Calculated properties

With MACE-MPA-0 (machine-learned potential), we obtain for CoNi2Al2 in I4/mmm a volume of the unit cell (10 atoms) of 115.9 Å³. Calculations on RuCuAl in I4mm with PBEsol yield a volume of the unit cell (6 atoms) of 77.09 Å³.